Simulation summary

When In2Nb3TaC2 (P3m1) is calculated with r2SCAN, the permittivity at 633 nm (ε1) is 9.6 and the permittivity at 633 nm (ε2) is 16. We ran r2SCAN on PtPd4Sb2 (P4/mmm) and found that its permittivity at 633 nm (ε1) is -5.7 and its permittivity at 633 nm (ε2) is 24.